Calculated properties

r²SCAN run on Ca₅Si₂N₆ (C2/m, no. 12) finished: unit cell volume (52 atoms) = 734.8 Å³
GGA-PBEsol run on BaPbHfNbO₆ (F4̄3m, no. 216) finished: cell volume = 547.6 Å³, number of formula units Z = 4
MACE-MPA-0 (machine-learned potential) run on Ga₄Ge (R3̄m, no. 166) finished: conventional cell volume (hexagonal axes, Z = 9) = 1107 Å³
HSE run on CaNi₃ZnAl (P2/m, no. 10) finished: cell volume V (Z = 1) = 89.78 Å³
DFT-LDA run on BaPt₂ (Fd3̄m, no. 227) finished: cell volume V (Z = 8) = 482.1 Å³
GGA-PBE run on ordered Sc₀.₅In₀.₅N (P3m1, no. 156) finished: unit cell volume = 61.18 Å³, number of atoms in the cell = 4
r²SCAN run on Cu₉O₂(PO₄)₄(OH)₂ (P1̄, no. 2) finished: cell volume = 375.9 Å³, number of formula units Z = 1
r²SCAN run on TiWPt2Al4 (Pmm2) finished: unit-cell volume (Z = 1) = 121.2 Å³, volume per atom = 15.15 Å³